First-principles data

r²SCAN+rVV10 with HSE06 band edges run on Fm-3m ScN(100)/Fm-3m YN(100) interface finished: valence offset (film less substrate) = 0.298 eV, conduction offset (film less substrate) = 0.157 eV
HSE run on P-4m2 InGaAs2(001) [zincblende (100)]/F-43m InP(100) interface, coincidence cell 2 (remark: not checked against measurements) finished: valence offset (film less substrate) = 0.46 eV, conduction offset (film less substrate) = -0.34 eV
r²SCAN+rVV10 with HSE06 band edges run on P-3m1 MgCl2(0001)/Pnma Zr3N4(100) interface finished: valence offset (film less substrate) = -4.26 eV, conduction offset (film less substrate) = 0.786 eV
r²SCAN+rVV10 with HSE06 band edges run on Pna2_1 MgSiN2(010)/R-3m Sb2Te2Se(0001) interface finished: valence offset (film less substrate) = -1.67 eV, conduction offset (film less substrate) = 3.71 eV